Si2N2O(110)/Fe(110) interface by r2SCAN+rVV10 → interface spacing 1.70 Å
GaN(10−10)/TiAl(101) interface by r2SCAN+rVV10 → interface spacing 2.05 Å